1. orthorhombic C6H4N4O2Zn [P2_12_12_1, orthorhombic]: r2SCAN+rVV10 shifted to the HSE06 gap photon energy hν at the 1 per micron onset of direct absorption 4.38 eV, computed energy difference ΔE (absorption onset minus band gap) 0.09 eV, photon energy hν at the 10 per micron onset of direct absorption 4.57 eV, α_dir(589 nm) 0.00 per μm, maximum theoretical PV efficiency for a 0.5-micrometer-thick absorber (direct absorption only) 0.0 %
2. tetragonal MnCoTiSi2 [I-4m2, tetragonal]: optB86b-vdW+SOC near-Fermi-level density of states (DOS, window half-width ≈ 0.2 eV) 0.987 states/eV per atom, highest spin magnetic moment among all atomic sites 1.817 μ_B, maximum absolute site-resolved orbital moment m_orb 0.023 μ_B